- Ba2LuAsO6 [Fm-3m, #225]: r2SCAN-L (remark: doubtful) m_h* (harmonic average over directions) 1.691 m_e
- Lu2OS2 [P2_1/c, #14], at 2.5 GPa: r2SCAN m_h* (harmonic average over directions) 0.737 m_e
- beta-Zn2V2O7 [C2/m, #12], +5.4% shear strain between [010] and [100]: optB88-vdW m_h* (harmonic average over directions) 1.910 m_e
- Li2SnPbSe3 [Cm, #8]: MN15-L m_h* (harmonic average over directions) 0.645 m_e
- chalcopyrite ZnSiAs2: PBEsol m_h* (harmonic average over directions) 0.152 m_e
- SrHOI [P6_3mc, #186]: SCAN+rVV10 m_h* (harmonic average over directions) 0.858 m_e
- GeBiO2I [I4mm, #107]: mBJ m_h* (harmonic average over directions) 1.160 m_e, median optical excitation energy 5.753 eV
- ordered AlP0.2Sb0.8 [R3m, #160], +1.5% biaxial strain in the (0001) plane: LDA (remark: doubtful: the gap is so narrow that the bands may be inverted) m_h* (harmonic average over directions) 0.184 m_e
- B2NP [I-42d, #122]: PBEsol m_h* (harmonic average over directions) 0.777 m_e, polycrystalline shear modulus in the Voigt-Reuss-Hill approximation 225.2 GPa, Young's modulus E in the Hill approximation 516.2 GPa, elastic constant C11 494.3 GPa, elastic constant C12 117.1 GPa
- BaPbHf2O6 [Imm2, #44]: LDA m_h* (harmonic average over directions) 1.090 m_e
- MgHg2Se3 [Cmc2_1, #36]: MVS m_h* (harmonic average over directions) 0.412 m_e
- ordered Sn0.25Ge0.5Si0.25Se2 [P-4, #81]: r2SCAN m_h* (harmonic average over directions) 0.538 m_e, polycrystalline shear modulus in the Voigt-Reuss-Hill approximation 12.55 GPa, Young's modulus E in the Hill approximation 30.94 GPa, elastic constant C11 35.60 GPa, elastic constant C12 0.34 GPa